First-principles data

formula; symmetry; system; theory; result; experiment
wurtzite InN; P63mc; +2.4% biaxial strain in the (0001) plane; PBEsol on HSE06 bands + spin-orbit coupling; "mean mobility of electrons over crystal directions at 300 K 5120 cm2/V·s; electron mobility (strain-plane average, 300 K) 5568 cm2/V·s; μe,⊥(300 K) along the strain-plane normal 4224 cm2/V·s; hole mobility μh at 300 K (averaged over directions) 79.39 cm2/V·s; mean in-plane hole mobility at 300 K (plane of strain) 50.10 cm2/V·s; p-type carrier mobility at 300 K, perpendicular to the plane of applied strain 138.0 cm2/V·s"; "unstrained InN (P63mc): electron mobility = 3300 cm²/(V s); unstrained InN (wurtzite, P63mc): hole mobility = 30 cm²/(V s) (300 K)"
Al₂GaN₃; Immm, #71; -; PBEsol on HSE06 bands + spin-orbit coupling; "mean mobility of electrons over crystal directions at 300 K 497.7 cm2/V·s; hole mobility μh at 300 K (averaged over directions) 126.4 cm2/V·s"; -
zinc germanium nitride; R3̄m, #166; -0.5% (0001) biaxial strain; PBEsol on HSE06 bands + spin-orbit coupling; "mean mobility of electrons over crystal directions at 300 K 227.9 cm2/V·s; electron mobility (strain-plane average, 300 K) 241.8 cm2/V·s; μe,⊥(300 K) along the strain-plane normal 200.1 cm2/V·s; hole mobility μh at 300 K (averaged over directions) 66.78 cm2/V·s; mean in-plane hole mobility at 300 K (plane of strain) 53.09 cm2/V·s; p-type carrier mobility at 300 K, perpendicular to the plane of applied strain 94.18 cm2/V·s"; ZnGeN2 (phase not stated): electron mobility = 17 cm²/(V s) (298 K, Hall mobility, highest among MOCVD films on sapphire, unintentional n-type 2e18-2e19 cm-3)
c-boron nitride; -; +1% (001) biaxial strain; PBEsol on HSE06 bands + spin-orbit coupling; "mean mobility of electrons over crystal directions at 300 K 1090 cm2/V·s; electron mobility (strain-plane average, 300 K) 1357 cm2/V·s; μe,⊥(300 K) along the strain-plane normal 554.4 cm2/V·s; hole mobility μh at 300 K (averaged over directions) 445.1 cm2/V·s; mean in-plane hole mobility at 300 K (plane of strain) 466.1 cm2/V·s; p-type carrier mobility at 300 K, perpendicular to the plane of applied strain 403.1 cm2/V·s"; "BN (cubic, F-43m): hole mobility = 500 cm²/(V s) (300 K, p-type, acceptor concentration 5e18 cm-3); BN (zincblende, F-43m): electron mobility = 200 cm²/(V s) (n-type, highest achieved, donor density 6e16 cm-3)"